Computed values

| formula | symmetry | method | remark | result |
|---|---|---|---|---|
| cubic BAs | F-43m | PBEsol on HSE06 bands+SOC | - | directionally averaged electron mobility at 300 K 1343 cm² V⁻¹ s⁻¹; μ_e along the stress axis at 300 K 1343 cm² V⁻¹ s⁻¹; average electron mobility perpendicular to the stress at 300 K 1343 cm² V⁻¹ s⁻¹; μ_p at 300 K (isotropic average) 2149 cm² V⁻¹ s⁻¹; hole mobility along the stress direction at 300 K 2149 cm² V⁻¹ s⁻¹; μ_p (⊥ stress, avg., 300 K) 2149 cm² V⁻¹ s⁻¹ |
| monoclinic Cu₂SiS₃ | - | r2SCAN+rVV10 with independent particles and HSE06's gap, at 589 nm | - | optical birefringence at λ = 589 nm (provided ħω is below the direct bandgap) 0.099; refractive index at 589 nm (for photon energies below the direct gap) 2.91 |
| Ag₃In | Pmm2 | PBEsol | - | lowest ω_opt(Γ) (< 0 if imaginary) 61.55 cm⁻¹ |
| LiMn₃O₆ | Pnnm | r2SCAN+U | - | largest local moment 3.10 Bohr magnetons; magnetic polarization J 1.19 T; abs(P(E_F)) 100 %; energy advantage of parallel spin alignment over the best alternative arrangement 15 meV per magnetic atom |
| ThTe | Pm-3m | PBEsol with the coupling to phonons, with spin-orbit coupling | - | γ (with SOC) 2.31 mJ/(mol K²) |
| CeCo₂B₂N | I4/mmm | r2SCAN | - | volume 10.6 Å³/atom |
| BaPbSe₂ | P4/mmm | WC | doubtful: it includes the strain energy of another functional's geometry | formation energy referenced to the Fm-3m phases of BaSe and PbSe 29.36 meV atom⁻¹ |
| PbSnMo₂S₆ | Pc | r2SCAN+rVV10 | - | computed E_g 0.35 eV |